Calculated properties

[r²SCAN+rVV10] NaLiTe in No. 62: net moment = 0.00 μB/formula unit